Simulation summary

## Mn4Fe2InGa (space group Pmmm)
DFT (r2SCAN) results
remark: another spin order may be lower
net magnetic moment: 16.71 μB/formula unit

## Sr2MgMn2P2O2 (space group I-4m2)
DFT (r2SCAN) results
magnetic moment per formula unit: 0.00 μB

## RbK15Bi8Cl40 (space group P1)
HSEsol results
magnetic moment per formula unit: 0.00 μB

## Na2VO2 (space group C2/m)
DFT (r2SCAN) results
magnetic moment per formula unit: 0.13 μB

## CrRuP (space group Pnma)
DFT (LDA) results
magnetic moment: 0.00 μB per formula unit

## InAsO3 (space group Pnma)
PBE0 results
net magnetic moment: 0.00 μB/formula unit

## CsZnGaSb2 (space group I-4m2)
hybrid DFT (HSE06) results
total spin moment per formula unit: 0.00 μB

## Sn3VS7Te (space group P3m1)
BEEF-vdW results
remark: doubtful: it relaxed to a cell whose proportions differ from the given one's by over 8%; another spin order may be lower
total spin moment: 1.19 μB/formula unit